First-principles data

## B-Ta<sub>2</sub>O<sub>5</sub> (space group C2/c)
r²SCANh results
volume of the conventional unit cell: 332.9 Å³
number of formula units Z: 4

## Mg5PdIn (space group P4/mmm)
GGA-PBEsol results
unit-cell volume (7 atoms): 146.6 Å³

## MoFe3Si2 (space group P4/mmm)
SevenNet-l3i5 (machine-learned potential) results
unit-cell volume (6 atoms): 71.08 Å³

## B<sub>2</sub>NSb (space group P-6m2)
DFT-LDA results
unit cell volume: 57.89 Å³
number of atoms in the cell: 4

## CaP<sub>5</sub> (space group P-1)
r²SCAN results
volume of the unit cell (12 atoms): 253.4 Å³

## Na<sub>2</sub>AcLuTe<sub>4</sub> (space group P2/m)
r²SCAN results
unit-cell volume: 272.2 Å³
number of formula units Z: 1

## CGaTeY4 (space group Cmcm, No. 63)
r²SCAN results
unit cell volume (28 atoms): 699.4 Å³

## MgAl2Po4 (space group P-3m1)
r²SCAN+rVV10 results
unit-cell volume (Z = 1): 236.5 Å³

## CdInAlS<sub>4</sub> (space group I-4)
r²SCAN+rVV10 results
unit cell volume (14 atoms): 338.8 Å³

## BaZrP<sub>2</sub> (space group R-3m)
OFR2 results
unit cell volume (hexagonal axes): 291.4 Å³
number of atoms in the cell: 12
volume per atom: 24.29 Å³

## MgSi<sub>2</sub>C<sub>2</sub>O (space group R3m)
r²SCAN results
unit cell volume (hexagonal axes): 183.8 Å³
number of atoms in the cell: 18
volume per atom: 10.21 Å³

## CdZnO<sub>2</sub> (space group P3m1)
GGA-PBE results
cell volume: 57.86 Å³
number of formula units Z: 1

## Ge<sub>3</sub>Sb<sub>2</sub>S<sub>3</sub>Te<sub>3</sub> (space group Cm)
GGA-PBEsol results
conventional cell volume: 569.8 Å³
number of formula units Z: 2

## MgNiGeO4 (space group Imma)
r²SCAN results
conventional cell volume: 278.9 Å³
number of formula units Z: 4

## SrHfSb<sub>2</sub>Se<sub>2</sub> (space group P4mm)
PET-OMAD-S (machine-learned potential) results
unit cell volume: 150.5 Å³
number of atoms in the cell: 6
volume per atom: 25.09 Å³

## BaAgAs (space group P-6m2)
HSE results
unit cell volume (Z = 1): 84.24 Å³